DFT results

| formula | space group | theory | unit-cell volume (12 atoms) [Å³] |
|---|---|---|---|
| cubic HfO₂ | #225 | GGA-PBEsol | 128.5 |